1. cubic antiperovskite K3IO: PBE+D3(BJ) conventional cell volume (Z = 1) 147.0 Å³
2. La2O2(SO4) (C2/c): r²SCAN unit cell volume 494.6 Å³, number of atoms in the cell 36, volume per atom 13.74 Å³